Simulation summary

Crystal & Theory & Remark & Result \\
\hline
P-4m2 CdZnTe2(112) [zincblende (110)] on F-43m AlSb(110) & r2SCAN+rVV10 & not checked against measurements & valence-band edge of CdZnTe$_2$ above that of AlSb -0.35 eV; conduction-band edge of CdZnTe$_2$ above that of AlSb -0.49 eV \\
cubic boron phosphide (110)/orthorhombic lanthanum indate (100) junction & r2SCAN+rVV10 with HSE06 band edges & - & valence-band edge of BP above that of LaInO$_3$ 1.92 eV; conduction-band edge of BP above that of LaInO$_3$ -0.477 eV \\